Calculated properties

[time-dependent r²SCAN] Ca₃ZnO [Pm3̄m]: energy loss at the strongest EEL peak by time-dependent density functional theory = 11.8 eV